Computed values

* Ca2RuCu3Ge4 in P-4m2: r2SCAN Ru 4d electron count per atom (filled states) 7.6, occupied Ru 4d band centre relative to EF -2.44 eV, Cu 3d electron count per atom (filled states) 9.7, occupied Cu 3d band centre relative to EF -3.70 eV, Ge 4s electron count per atom (filled states) 1.6, occupied Ge 4s band centre relative to EF -8.90 eV
* Mg3ZnBr8 in R-3m: r2SCAN+rVV10 E(VB) − E(VB−1) 0.00 eV
* InAlP2 in I-42d: r2SCAN hole polaron binding energy (Fröhlich model) 19 meV, electron Fröhlich polaron binding energy 15 meV
* monoclinic Br6 Cl2 Ge1 Pb3 in C2/m: r2SCAN+rVV10 atomic volume 33.2 Å^3/atom
* tetragonal Cr4 Ga2 Ta1 V1 in I4/mmm: MACE-MPA-0 (machine-learned potential) compression modulus 175 GPa
* hexagonal Sb2 Y6 Zn1 in P-62m: r2SCAN+rVV10 NN Y–Zn separation 2.92 Å, NN Y–Sb separation 3.17 Å
* rhombohedral Ca1 Mn1 O2 in R-3m: r2SCAN+SOC anisotropy constant K 0.072 MJ/m³, magnetic anisotropy energy (MAE) 0.022 meV per magnetic atom
* NdNi2Bi2 in P4/nmm: r2SCAN (remark: 4f moments left out) magnetic moment 0.00 Bohr magnetons per atom
* orthorhombic ordered Sn0.875Ge0.125O2 in Immm, Cl(O), at fractional coordinates (0, 0.19, 0.38), position 8l: r2SCAN with HSE06 band edges (remark: further charges may be stable) (0/+1) CTL above the VBM 2.81 eV, (0/+1) CTL below the CBM 0.02 eV
* rhombohedral Ni2 Pd11 Sr5 in R-3m, u: 5.1, double counting: fixed, bands: r2scan, kelvin: 600: r2SCAN+DMFT at 600 K with U = 5.1 eV and a fixed double counting magnetic-ion character at the poorer band edge in DMFT, set to 0 if gapless or if a wide band determines the gap 0.00 %
* Rb3La2InO6 in C2/m: r2SCAN calculated minimum direct band gap 3.32 eV
* orthorhombic Ag2 Hg1 Si1 Te4 in Pmn21: MACE-MPA-0 (machine-learned potential) lowest zone-center optical phonon frequency (negative if imaginary) 24.65 1/cm